{"compound": "MnFeF5", "space_group": "C2, monoclinic", "system": "transition: Curie", "method": "r2SCAN+U fit to orders, mean field", "mean-field estimate of the Curie point from Jij fitted to spin-configuration energies [K]": 422}
{"compound": "MnTaO4", "space_group": "I4_1md, tetragonal", "system": "transition: Curie", "method": "r2SCAN fit to orders, mean field", "mean-field estimate of the Curie point from Jij fitted to spin-configuration energies [K]": 238}